Compound; Space group; System; Theory; Remark; Result
PdPt2Cu; Imma; -; r2SCAN meta-GGA; -; magnetization M 0.0 μ_B/atom
orthorhombic NbZnAl; #74; -; r2SCAN meta-GGA; -; bulk resistivity times mean free path along the axis where the product is largest 58.3 ×10⁻¹⁶ Ω m²
hexagonal Y4ZnC2Bi; #187; (11-20)-oriented surface, 7.2 Å film; DFT (PBEsol); -; electron work function 2.7 eV
Pb (100) on cubic ZnS (110), lattice match 2; -; -; r2SCAN+rVV10; -; "minimum atom–atom distance between film and substrate 2.88 angstrom; interfacial dipole energy -0.887 eV"
rhombohedral Ba2AgAu6Ga; #166; -; r2SCAN meta-GGA; -; g(E_F) 0.40 per eV per atom
monoclinic Zr2P2O; #12; -; HISS+SOC; -; computed E_gap 0.0 eV
tetragonal Cu2SeS; #115; -; r2SCAN meta-GGA; -; computed E_gap 0.0 eV
trigonal In3PAs2; #156; on the lattice of In3PSb2; r2SCAN meta-GGA; -; "average nearest-neighbor distance ⟨d_NN⟩ 2.728 angstrom; As-site bond length averaged over the 4 nearest neighbours 2.764 angstrom"
cubic HfFeCoSn; #216; -; r2SCAN meta-GGA; -; bulk modulus K 149 GPa
monoclinic C7H9Cl2GaN; #12; -; r2SCAN+rVV10; -; formation energy -0.3 eV per atom
triclinic CaMgP2O7; #2; at 300 K; r2SCAN meta-GGA; -; "phononic part of the thermal conductivity for heat flow along the crystallographic a axis 2.2 W m-1 K-1; κ_L along b 2.4 W m-1 K-1; κ_L,c 1.9 W m-1 K-1"
monoclinic BiAlB2O6; #5; -; MS2; doubtful: it includes the strain energy of another functional's geometry; energy of mixing ΔE_mix (reference states: BiB3O6 and BiAl3O6, both in space group C2) -32.87 meV/atom